DFT results

Within DFT-PBE, NaLiTaNbO6 [R3] is found to have a volume of the conventional unit cell (hexagonal axes, 30 atoms) of 352.5 Å³ and a volume per atom of 11.75 Å³.
Within MACE-MPA-0 (machine-learned potential), CaSc4Ni5 [P4/mmm] is found to have a volume of the conventional unit cell of 167.6 Å³ and a number of atoms in the cell of 10.
Within LAK, Pt3NiSi4 [Pm] is found to have a volume of the conventional unit cell of 116.8 Å³ and a number of formula units Z of 1.
titanium(III) phosphate (TiPO4) [Cmcm, no. 63] was studied in DFT-r2SCAN, where its volume of the conventional unit cell equals 257.0 Å³, its number of formula units Z equals 4 and its volume per atom equals 10.71 Å³.
Sc2SeTe [R3m] was studied in DFT-PBEsol, where its volume of the conventional unit cell (hexagonal axes, 12 atoms) equals 266.1 Å³ and its volume per atom equals 22.17 Å³.
Within r²SCAN+rVV10, Cs1 Te2 Zr6 [I4/mmm, no. 139] is found to have a volume of the conventional unit cell of 473.9 Å³ and a number of formula units Z of 2.
iron monoboride (FeB) [Cmcm, no. 63] was studied in DFT-PBE, where its volume of the conventional unit cell equals 64.01 Å³ and its number of formula units Z equals 4.
Within CHGNet 0.3.0 (machine-learned potential), Fe2CoMn3 [P2/m] is found to have a volume of the conventional unit cell of 63.45 Å³ and a number of formula units Z of 1.
Within DFT-PBEsol, SrCuTe2 [Cmcm] is found to have a volume of the conventional unit cell (16 atoms) of 497.2 Å³.
Within r²SCAN0, RbKTl2Br4 [P2/m] is found to have a volume of the conventional unit cell of 305.1 Å³, a number of formula units Z of 1 and a volume per atom of 38.14 Å³.
Be2 Co1 Ir1 [Fm-3m, no. 225] was studied in DFT-r2SCAN, where its volume of the conventional unit cell (Z = 4) equals 160.3 Å³.
Within DFT-r2SCAN, Au1 C20 Cl6 S1 Sc8 Zr16 [P3m1, no. 156] is found to have a volume of the conventional unit cell of 779.5 Å³ and a number of atoms in the cell of 52.
Within r²SCAN+D3(BJ), zinc-blende indium phosphide [F-43m, no. 216] is found to have a volume of the conventional unit cell of 202.9 Å³ and a number of formula units Z of 4.
Within DFT-r2SCAN, Cu1 O5 V2 [P1, no. 1] is found to have a volume of the conventional unit cell of 179.7 Å³, a number of atoms in the cell of 16 and a volume per atom of 11.23 Å³.
Fe1 I4 Na2 [Amm2, no. 38] was studied in r²SCAN+U+rVV10, where its volume of the conventional unit cell (Z = 2) equals 474.0 Å³.
Within PET-MAD-S 1.6 (machine-learned potential), Ca1 In4 Sb2 [C2/m, no. 12] is found to have a volume of the conventional unit cell of 386.4 Å³ and a number of atoms in the cell of 14.
Within DFT-r2SCAN, gamma-trititanium pentoxide [C2/c, no. 15] is found to have a volume of the conventional unit cell (32 atoms) of 340.0 Å³.
Na2PuSnCl8 [P2/m] was studied in r²SCAN+U, where its volume of the conventional unit cell equals 337.4 Å³, its number of atoms in the cell equals 12 and its volume per atom equals 28.12 Å³.
Zr6RhZn [R-3] was studied in DFT-r2SCAN, where its volume of the conventional unit cell (hexagonal axes, Z = 3) equals 491.8 Å³ and its volume per atom equals 20.49 Å³.
Within DFT-r2SCAN, Tb4YN3 [R-3m] is found to have a volume of the conventional unit cell (hexagonal axes, Z = 3) of 469.9 Å³ and a volume per atom of 19.58 Å³.
RhNbF8 [P-1] was studied in r²SCAN+rVV10, where its volume of the conventional unit cell equals 1066 Å³ and its number of atoms in the cell equals 80.
Within DFT-r2SCAN, Cd1 Hg4 S5 [Imm2, no. 44] is found to have a volume of the conventional unit cell of 520.4 Å³ and a number of formula units Z of 2.
Within rVV10, Ag1 S2 [Fmmm, no. 69] is found to have a volume of the conventional unit cell of 515.4 Å³, a number of formula units Z of 8 and a volume per atom of 21.48 Å³.
Within PET-MAD-S 1.6+D3(BJ) (machine-learned potential), Ba1 Ca1 Sr2 Te4 [P2/m, no. 10] is found to have a volume of the conventional unit cell (8 atoms) of 296.7 Å³.
Within DFT-r2SCAN, Ga1 In1 Po1 Se2 [Cc, no. 9] is found to have a volume of the conventional unit cell of 651.5 Å³ and a number of atoms in the cell of 20.
Within optB88-vdW, gold (Au) [Im-3m, no. 229] is found to have a volume of the conventional unit cell of 36.16 Å³ and a number of atoms in the cell of 2.
Within PET-MAD-S 1.6 (machine-learned potential), Hf1 N3 P1 [Amm2, no. 38] is found to have a volume of the conventional unit cell of 142.5 Å³, a number of atoms in the cell of 10 and a volume per atom of 14.25 Å³.
Cl2 Pt1 S2 [C2/m, no. 12] was studied in rev-vdW-DF2, where its volume of the conventional unit cell (10 atoms) equals 208.1 Å³.
Within MACE-MPA-0 (machine-learned potential), Li3Ge [Immm] is found to have a volume of the conventional unit cell (8 atoms) of 120.9 Å³ and a volume per atom of 15.11 Å³.
Within DFT-PBEsol, Pb2Zn2STe2Se [Pm] is found to have a volume of the conventional unit cell of 223.3 Å³ and a number of atoms in the cell of 8.
Ag1 Pd2 Sc3 [P4/mmm, no. 123] was studied in DFT-PBEsol, where its volume of the conventional unit cell (6 atoms) equals 108.5 Å³.
Within DFT-r2SCAN, Hf2 Hg1 Li4 Mg3 O10 [C2, no. 5] is found to have a volume of the conventional unit cell (40 atoms) of 414.8 Å³.